DFT results

## Te (space group C2/m)
PW91 results
unit cell volume: 198.2 Å³
number of atoms in the cell: 6

## NiAl2 (space group I4/mmm)
DFT-r2SCAN results
unit cell volume: 178.4 Å³
number of atoms in the cell: 12
volume per atom: 14.87 Å³

## La2Ru2Ga2B (space group C2/m)
DFT-r2SCAN results
unit-cell volume (14 atoms): 279.2 Å³

## ScNbGaC (space group P-3m1)
DFT-r2SCAN results
unit-cell volume (8 atoms): 125.3 Å³

## Y2HfP3 (space group I4/mmm)
DFT-PBEsol results
remark: doubtful: it relaxed to a cell whose proportions differ from the given one's by over 8%
unit cell volume: 242.4 Å³
number of formula units Z: 2
volume per atom: 20.20 Å³

## zinc blende aluminium phosphide
DFT-r2SCAN results
cell volume V (Z = 4): 163.9 Å³
volume per atom: 20.49 Å³

## anti-rutile dititanium nitride
r2SCAN+SOC results
volume of the unit cell: 73.61 Å³
number of formula units Z: 2
volume per atom: 12.27 Å³

## tetragonal thallium indium telluride (space group I4/mcm)
DFT-PBE results
unit cell volume: 555.3 Å³
number of formula units Z: 4
volume per atom: 34.71 Å³

## NaMg4As3 (space group P4/mmm)
DFT-r2SCAN results
unit cell volume (8 atoms): 195.2 Å³

## monoclinic tungstic oxide (space group P21/c)
DFT-r2SCAN results
unit cell volume: 429.1 Å³
number of formula units Z: 8

## Ba6SnO8 (space group Fm-3m)
B1WC results
cell volume V (60 atoms): 1211 Å³

## ScPb2TaO6 (space group P21/c)
DFT-HSE06 results
cell volume V: 266.1 Å³
number of formula units Z: 2

## Ba2TiSnO6 (space group P4/mmm)
rigid-ion Morse (force field) results
unit-cell volume (Z = 1): 134.4 Å³

## PbGe3Se2Te2 (space group Cm)
DFT-HSE06 results
cell volume V: 438.1 Å³
number of atoms in the cell: 16
volume per atom: 27.38 Å³

## CaPtGe (space group Imm2)
PET-OMAD-S (machine-learned potential) results
volume of the conventional unit cell: 232.6 Å³
number of formula units Z: 4
volume per atom: 19.38 Å³

## Am2Zr2O7 (space group Fd-3m)
DFT-r2SCAN results
cell volume (88 atoms): 1212 Å³

## Si2CN4 (space group Aea2)
DFT-r2SCAN results
unit cell volume (28 atoms): 369.3 Å³
volume per atom: 13.19 Å³

## Ag2BeSnTe4 (space group I-4)
r2SCAN+rVV10 results
unit cell volume (16 atoms): 476.6 Å³

## NbNi5 (space group F-43m)
DFT-r2SCAN results
volume of the conventional unit cell: 278.6 Å³
number of formula units Z: 4

## PdNi2 (space group P63/mmc)
PET-OMat-S (machine-learned potential) results
cell volume (6 atoms): 76.10 Å³

## Sn2TaMoS4 (space group P-6m2)
rev-vdW-DF2 results
unit cell volume (8 atoms): 166.6 Å³

## YScTa2O8 (space group P2)
PET-OMAD-S (machine-learned potential) results
conventional cell volume (Z = 1): 144.3 Å³

## VMoSi (space group F-43m)
PBE+rVV10L results
cell volume: 201.5 Å³
number of formula units Z: 4

## InNbS2 (space group P-6m2)
optB86b-vdW results
unit cell volume: 83.00 Å³
number of atoms in the cell: 4